Simulation summary

With r2SCAN+D3(BJ), we obtain for InSbTe3 in C2/m, monoclinic a unit cell volume of 637.2 Å³ and a number of formula units Z of 4.